CaCoOS [Cmc21] by r2SCAN0 → cell volume 273.2 Å³, number of atoms in the cell 16